Computed values

## MnTcO3 [R-3], double counting: following, kelvin: 600
PBEsol+DMFT at 600 K results
magnetic-ion contribution to the states at the poorer edge of that gap: 64 %

## Co2TiI7 [C2/m], double counting: following, kelvin: 600
PBEsol+DMFT at 600 K results
magnetic-ion contribution to the states at the poorer edge of that gap: 0.0 %